Calculated properties

With r2SCAN, we obtain for Ca2RuZn2 intermetallic (Immm, No. 71) an E_above_hull of 69 meV/atom, a cohesive energy E_c of 2.83 eV atom⁻¹, a total density of states (TDOS) at E_F of 0.55 per eV per atom, a bare electronic specific heat coefficient γ of 6.45 mJ/(mol K²) and a crystallographic density D_x of 4.81 g/cm^3. Calculations on LaMg4Zn2 intermetallic (Cmmm, No. 65) with r2SCAN yield an E_above_hull of 3 meV/atom, a cohesive energy E_c of 2.16 eV atom⁻¹, a total density of states (TDOS) at E_F of 0.55 per eV per atom, a bare electronic specific heat coefficient γ of 9.10 mJ/(mol K²) and a crystallographic density D_x of 3.83 g/cm^3. With r2SCAN, we obtain for Ti5Pt3 (P-4m2) an E_above_hull of 0.0 meV/atom, a cohesive energy E_c of 5.92 eV atom⁻¹, a total density of states (TDOS) at E_F of 0.69 per eV per atom, a bare electronic specific heat coefficient γ of 13.12 mJ/(mol K²), a crystallographic density D_x of 10.99 g/cm^3 and a formation enthalpy with spin-orbit coupling of -0.866 eV atom⁻¹. Calculations on LaNb2Ir2 intermetallic (I4/mmm, No. 139) with r2SCAN yield an E_above_hull of 1 meV/atom, a cohesive energy E_c of 6.84 eV atom⁻¹, a total density of states (TDOS) at E_F of 0.60 per eV per atom, a bare electronic specific heat coefficient γ of 7.10 mJ/(mol K²), a crystallographic density D_x of 11.07 g/cm^3 and a formation enthalpy with spin-orbit coupling of -0.635 eV atom⁻¹. Calculations on scandium hafnium manganese telluride (Sc3Hf3MnTe2) (P-62m, No. 189) with r2SCAN yield an E_above_hull of 57 meV/atom, a cohesive energy E_c of 4.91 eV atom⁻¹, a total density of states (TDOS) at E_F of 0.65 per eV per atom, a bare electronic specific heat coefficient γ of 13.86 mJ/(mol K²), a crystallographic density D_x of 8.28 g/cm^3 and a formation enthalpy with spin-orbit coupling of -0.577 eV atom⁻¹. Calculations on La2Ag2Zn15 intermetallic (R-3m, No. 166) with r2SCAN yield an E_above_hull of 0.0 meV/atom, a cohesive energy E_c of 2.16 eV atom⁻¹, a total density of states (TDOS) at E_F of 0.37 per eV per atom, a bare electronic specific heat coefficient γ of 16.5 mJ/(mol K²) and a crystallographic density D_x of 7.74 g/cm^3. Calculations on Y3Mg3Pt2Ag intermetallic (P-62m, No. 189) with r2SCAN yield an E_above_hull of 8 meV/atom, a cohesive energy E_c of 4.29 eV atom⁻¹, a total density of states (TDOS) at E_F of 0.77 per eV per atom, a bare electronic specific heat coefficient γ of 16.29 mJ/(mol K²), a crystallographic density D_x of 7.08 g/cm^3 and a formation enthalpy with spin-orbit coupling of -0.757 eV atom⁻¹. With r2SCAN, we obtain for Hf5Au3 (P4/mmm) an E_above_hull of 47 meV/atom, a cohesive energy E_c of 5.70 eV atom⁻¹, a total density of states (TDOS) at E_F of 0.62 per eV per atom, a bare electronic specific heat coefficient γ of 11.76 mJ/(mol K²), a crystallographic density D_x of 15.35 g/cm^3 and a formation enthalpy with spin-orbit coupling of -0.464 eV atom⁻¹.